First-principles data

Within DFT-PBEsol, tetragonal Ag1 Au1 Zr2 [I4/mmm] (remark: without LO-TO splitting) is found to have a highest optical phonon frequency at Γ of 212 cm^-1.

orthorhombic ordered ZrMoAl0.75Ga0.25 [Amm2] was studied in SOGGA11, where its mean density of states in a window of roughly ±0.4 eV centred on EF equals 0.577 states/eV per atom.

Within DFT-r2SCAN, monoclinic Cd1 S3 Zn2 [Cc] (at T = 600 K) is found to have a lattice thermal conductivity (kL) of 4.4 W/mK, a κL (isotopically pure) of 4.5 W/mK, a κ_lat (grain size 100 nm) of 2.4 W/mK, a lattice component of thermal diffusivity of 2.3 mm²/s, an isochoric volumetric heat capacity of 1.90 MJ/(m³ K) and a heat-capacity-weighted relative anharmonic linewidth (% of phonon frequency) of 3.3.

orthorhombic In3 Rh5 [Cmmm] was studied in DFT-r2SCAN, where its real part of the dielectric function at 633 nm equals -6.7 and its ε2 at 633 nm equals 22.